Pr2OS2 (space group P21/c) by r2SCAN+rVV10 -> volume of the unit cell 437.8 Å³, number of atoms in the cell 20
F6PtTl2 (space group P-3m1, #164) by PET-MAD-S 1.6 (machine-learned potential) -> cell volume (9 atoms) 147.9 Å³
AgBrFr2I5Lu (space group I4mm, #107) by OFR2 -> cell volume V 802.6 Å³, number of formula units Z 2
CuRh2W (space group I4/mmm, #139) by r2SCAN+SOC -> volume of the conventional unit cell 109.1 Å³, number of atoms in the cell 8
BaBe3HO4 (space group Pmn21, #31) by r2SCAN -> unit cell volume (Z = 4) 349.6 Å³, volume per atom 9.710 Å³
C2Si2SnTi (space group P3m1, #156) by PBEsol -> cell volume V 87.77 Å³, number of atoms in the cell 6, volume per atom 14.63 Å³
LiGdHfO4 (space group Pnnm) by r2SCAN -> volume of the unit cell (28 atoms) 352.0 Å³, volume per atom 12.57 Å³
Cr3S5SeV (space group P1, #1) by MACE-MPA-0 (machine-learned potential) (remark: not the ground state) -> unit-cell volume (10 atoms) 181.8 Å³
2H-MoTe2 (space group P63/mmc, #194) by vdW-DF-cx -> unit cell volume 150.8 Å³, number of atoms in the cell 6, volume per atom 25.14 Å³
LaBiMgSiO6 (space group P21) by HSE06 -> unit cell volume (Z = 2) 222.8 Å³
Ge7C9 (space group P3m1) by PBEsol -> volume of the unit cell (Z = 1) 181.2 Å³
ordered In0.625Al0.375Sb (space group Cm, #8) by BEEF-vdW -> unit cell volume 1107 Å³, number of atoms in the cell 32
IrKO6Pu (space group C2/m, #12) by r2SCAN -> cell volume V 581.4 Å³, number of atoms in the cell 36
O24TmY15 (space group C2, #5) by r2SCAN -> unit-cell volume 1190 Å³, number of formula units Z 2
La8IrRuZn6 (space group Cmmm) by PBEsol -> unit cell volume (Z = 2) 773.3 Å³
CNNb2 (space group R-3m, #166) by SevenNet-0 (machine-learned potential) -> unit cell volume (hexagonal axes) 135.8 Å³, number of formula units Z 3, volume per atom 11.32 Å³
Ca3Al2 (space group C2/c) by r2SCAN -> conventional cell volume (20 atoms) 582.4 Å³
φ-AgIn2 by PBEsol -> unit cell volume (12 atoms) 261.3 Å³, volume per atom 21.78 Å³
Sc2Se3 (space group Pnma, #62) by LDA -> conventional cell volume (20 atoms) 396.7 Å³, volume per atom 19.83 Å³
Ga4Mn3O12Y (space group Im-3, #204) by PBEsol (remark: not the ground state) -> conventional cell volume 396.5 Å³, number of formula units Z 2, volume per atom 9.912 Å³
LiGdP4O12 (space group C2/c) by r2SCAN -> unit cell volume 897.8 Å³, number of formula units Z 4, volume per atom 12.47 Å³
CNScZr (space group P4/nmm, #129) by r2SCAN -> unit cell volume 98.40 Å³, number of atoms in the cell 8
Ga3Mn2 (space group P4132, #213) by r2SCAN -> conventional cell volume (Z = 4) 309.2 Å³
Ag3Pt13 (space group P-6m2, #187) by r2SCAN -> unit cell volume 249.3 Å³, number of atoms in the cell 16
NbNiTa (space group Fmmm, #69) by PBEsol -> volume of the conventional unit cell (Z = 8) 365.7 Å³, volume per atom 15.24 Å³
ordered Nb2.5Ta0.5Sn (space group P-4m2, #115) by PBEsol -> cell volume 145.5 Å³, number of atoms in the cell 8
AlLiO6Ti2 (space group Pmm2, #25) by PBE -> unit cell volume 134.0 Å³, number of formula units Z 1, volume per atom 13.40 Å³
MoN2Zr (space group P-6m2, #187) by r2SCAN -> volume of the conventional unit cell 51.38 Å³, number of formula units Z 1
AgAs2O8Sr2 (space group C2/m, #12) by r2SCAN -> unit-cell volume (Z = 2) 415.0 Å³
CoIrLa6 (space group R-3, #148) by r2SCAN -> unit cell volume (hexagonal axes) 821.7 Å³, number of formula units Z 3
S8Sn3Zr (space group R-3m, #166) by PET-OMAD-S+D3(BJ) (machine-learned potential) -> volume of the unit cell (hexagonal axes, Z = 3) 781.2 Å³
W2NbSe6 (space group Cm) by r2SCAN+D3(BJ) -> unit-cell volume 375.6 Å³, number of formula units Z 2, volume per atom 20.87 Å³